Computed values

Q: What does r²SCAN give for monoclinic Ir$_{3}$RuCo (C2/m, no. 12)?
A: The quadrupole coupling size (Ru) is 8.70 MHz.

Task: estimate the r2SCAN+rVV10 result for Tl2LaYSe4 (P2/m).
Answer: distance to the next valence band 0.74 eV

Task: estimate the GGA-PBEsol result for Cr9Ir (C2/m) (remark: doubtful).
Answer: mean distance from the Cr site to its first shell of neighbours 2.594 Å

Task: estimate the the study of a defect (r2SCAN+rVV10, against HSE06's band edges, with one trapped carrier's self-interaction removed) result for a Sn$_{Bi}$ center in trigonal Cd$_{3}$Bi$_{2}$I$_{12}$ (P-31m, no. 162).
Answer: defect's formation energy in mid-gap, under the growth that favours it 0.50 eV

Q: What does r2SCAN+DMFT at 600 K with a fixed double counting give for tetragonal V$_{2}$IrO$_{6}$ (P4$_{2}$/mnm, no. 136) (double counting: fixed, bands: r2scan, kelvin: 600)?
A: The magnetic ions' share of the states at the poorer edge of the gap by DMFT, taken as 0 if there is no gap or a wide band sets it is 0.00 %.

Q: What does HSE give for orthorhombic ZnO (Pmmn, no. 59)?
A: The calculated band gap is 2.56 eV.
Experiment gives ZnO (P63mc) a band gap of 3.2 eV (300 K).

Q: What does r2SCAN + spin-orbit coupling give for holes in orthorhombic AlLiK$_{2}$P$_{2}$ (Ibam, no. 72)?
A: The highest power factor over relaxation time (300 K) is 8.9 ×10¹⁰ W/(m K² s), the highest power factor over relaxation time (600 K) is 19 ×10¹⁰ W/(m K² s) and the highest power factor over relaxation time (900 K) is 28 ×10¹⁰ W/(m K² s).

Task: estimate the r²SCAN result for InGaP$_{2}$(110) contacted by Mo.
Answer: interface energy 0.987 J/m²

Q: What does r²SCAN give for tetragonal InPd$_{2}$Hf$_{2}$Sb (I-42d, no. 122) (remark: signs depend on the cell's orientation)?
A: The piezoelectric strain coefficient (d14) is -1.7 pC/N and the piezoelectric strain coefficient (d36) is -1.5 pC/N.

Task: estimate the r²SCAN result for monoclinic Ho$_{4}$O$_{7}$BCl (P2$_{1}$/c, no. 14).
Answer: elastic constant (C44) 99.0 GPa, elastic constant (C55) 36.2 GPa, elastic constant (C66) 35.7 GPa, elastic constant (C15) -8.5 GPa, elastic constant (C25) -11.6 GPa and elastic constant (C35) -32.9 GPa

Q: What does r²SCAN give for trigonal GaZn$_{2}$Au$_{2}$Ca (P-3m1, no. 164)?
A: The resistivity times mean free path along worst axis is 18.0 ×10⁻¹⁶ Ω m².

Task: estimate the SOGGA result for tetragonal Al$_{5}$Co$_{2}$Mn (I4/mmm, no. 139).
Answer: calculated band gap 0.00 eV

Task: estimate the Boltzmann equation in r2SCAN result for Mg3ZnS4 (P-43m).
Answer: share of the lattice thermal conductivity that is tunnelling between modes at 300 K by the Boltzmann equation in r2SCAN 1.53 %, ratio of the best direction's lattice thermal conductivity to the worst's at 300 K by the Boltzmann equation in r2SCAN 1.00, lattice thermal conductivity in its worst direction at 300 K by the Boltzmann equation in r2SCAN 17.72 W/(m K), mean width of the phonons, as a share of their frequency, at 300 K by the Boltzmann equation in r2SCAN 0.78 % and mean lattice thermal conductivity in r2SCAN at 300 K 17.7 W/(m K)

Q: What does r2SCAN+rVV10 give for trigonal CaBr$_{2}$·6H$_{2}$O (P321, no. 150)?
A: The mean electron effective mass is 0.42 electron masses.

Q: What does r²SCAN give for Rh5Ir (Cmmm)?
A: The interband ε2 (3 eV) is 16 and the interband ε2 (5 eV) is 3.9.

Q: What does r2SCAN+rVV10 give for Ga2CuAgTe2Se2 (#5)?
A: The electrons per atom (filled shells, Ga 4p) is 1.8, the electrons per atom (filled shells, Te 5s) is 1.7, the band centre from the valence band top (filled shells, Te 5s) is -11.54 eV, the electrons per atom (filled shells, Te 5p) is 4.4, the band centre from the valence band top (filled shells, Te 5p) is -3.01 eV and the electrons per atom (filled shells, Se 4p) is 4.6.

Task: estimate the r2SCAN+rVV10 with HSE06 band edges result for Ta$_{2}$Ni(110) deposited on hexagonal CdS(0001)A (remark: this method failed a lab check: a barrier's change between two metals on one substrate).
Answer: electron barrier -0.0331 eV and hole barrier 2.22 eV

Task: estimate the r²SCAN result for a random alloy of LaPd0.75Ni0.25Ge2 (Cmcm).
Answer: volume 20.7 Å³ per atom

Q: What does r²SCAN give for monoclinic Pt$_{2}$Ca$_{5}$ (C2/c, no. 15)?
A: The vibrational free energy (50 K) is 22 meV/atom, the vibrational free energy (100 K) is 16 meV/atom, the vibrational free energy (200 K) is -9 meV/atom, the vibrational free energy (298 K) is -46 meV/atom, the vibrational free energy (600 K) is -203 meV/atom and the vibrational free energy (1000 K) is -472 meV/atom.

Task: estimate the rev-vdW-DF2 result for the orthorhombic PdLa$_{3}$ (100) surface (Pnma, no. 62) (7.2 Å film).
Answer: work function 3.01 eV

Q: What does r²SCAN give for the tetragonal Ir$_{5}$CrMg$_{2}$B$_{2}$ (001) surface (P4/mbm, no. 127) (top layer Mg$_{1.5}$B$_{1.5}$ (out of Mg$_{2}$CrB$_{2}$), then 5 Ir)?
A: The work function is 3.73 eV.

Task: estimate the DD-RSH-CAM result for interstitial Ga in GaAlF6 (R-3).
Answer: transition level above valence band (+3/+1) 8.20 eV and transition level below conduction band (+3/+1) 5.44 eV

Q: What does r2SCAN+rVV10 give for CeAg3Te3 (R-3)?
A: The magnetisation is 0.059 T.

Task: estimate the r2SCAN+rVV10 result for rhombohedral Sn$_{2}$NaAs$_{2}$ (R-3m, no. 166) (wavelength: 633, thickness: 10).
Answer: redness a* -2, yellowness b* 0.0, chroma C* 2, share of sunlight that a flat surface absorbs 59 %, transmittance of daylight through a film 10 nm thick 30 % and width of the hyperbolic range of photon energy 0.06 eV

Task: estimate the PET-MAD-S 1.6 (machine-learned potential) result for trigonal GaAlRh$_{2}$ (P-3m1, no. 164) (3 + 3 superlattice).
Answer: volume 13.3 Å³ per atom

Task: estimate the EAM (force field) result for orthorhombic PdPtMo (Imm2, no. 44).
Answer: volume 15.5 Å³ per atom

Task: estimate the PBEsol+DMFT result for tetragonal MnAg$_{2}$SiSe$_{4}$ (I-4, no. 82) (on the lattice of Na2MnSiSe4).
Answer: largest lasting moment of a d shell in the paramagnet 4.827 μB and largest instantaneous moment of a d shell 4.845 μB

Q: What does r²SCAN give for orthorhombic Ag$_{6}$ZrSc (Pmm2, no. 25)?
A: The elastic constant (C44) is 40.5 GPa, the elastic constant (C55) is 29.6 GPa and the elastic constant (C66) is 28.5 GPa.

Task: estimate the GGA-PBEsol result for monoclinic CdZn$_{2}$Ir$_{3}$Sr$_{6}$ (Cm, no. 8).
Answer: bulk modulus 25 GPa

Q: What does optB86b-vdW give for cubic Sn$_{2}$IrLi (Fm-3m, no. 225)?
A: The volume is 17.7 Å³ per atom.

Q: What does r2SCAN+rVV10 give for trigonal CdLaKBr$_{6}$ (P-31c, no. 163)?
A: The electron density of states mass is 1.3 m_e, the effective density of conduction states at 300 K is 3.8e+19 per cm³, the distance to the next conduction band is 0.00 eV, the hole mass is 7.8 m_e, the hole density of states mass is 15 m_e and the effective density of valence states at 300 K is 1.4e+21 per cm³.

Q: What does r2SCAN+rVV10 with HSE06 band edges give for Ru(0001) deposited on orthorhombic BaTiO$_{3}$(010) (remark: this method failed a lab check: a barrier's change between two metals on one substrate)?
A: The electron barrier is 0.19 eV and the hole barrier is 3.33 eV.